First-principles data

Crystal & System & Method & Computed minimum direct band gap [eV] & experiment \\
\hline
xenotime-type LuPO$_{4}$ & under 5 GPa pressure & PBE0@PBE & 9.040 & LuPO4 (I41/amd) at ambient pressure: band gap = 8.27 eV (approximate value) \\